Simulation summary

The (02-27) surface of Sc3Mo4 (R-3m) was studied in DFT-r2SCAN, where its surface energy equals 1.71 J/m2.
The (20-21) face of Ta-Pt compound TaPt7 (P-6m2) was studied in DFT-r2SCAN, where its surface energy equals 1.92 J/m2.
Within DFT-r2SCAN, the (10-1) surface of MnScN2 (C2/m) is found to have a surface energy of 1.47 J/m2.
Within DFT-r2SCAN, the (311) face of manganese gallium oxide MnGa2O4 (Fd-3m) (remark: may be polar) is found to have a surface energy of 1.48 J/m2.
Within PET-OMAD-S (machine-learned potential), the (10-10) face of Zr-Ti compound ZrTi5 (P-62m) (4.4-Å-thick slab) is found to have a surface energy of 1.95 J/m2.
The (10-10) face of ruthenium boride Ru2B3 (P63/mmc) was studied in DFT-r2SCAN, where its surface energy equals 2.67 J/m2.
The (331) surface of NiIrSi (F-43m) (no spin) was studied in DFT-r2SCAN, where its surface energy equals 2.27 J/m2.
Within DFT-r2SCAN, a (11-23)-oriented Ag3Zn2SbO6 surface (R-3c) (remark: may be polar) is found to have a surface energy of 1.04 J/m2.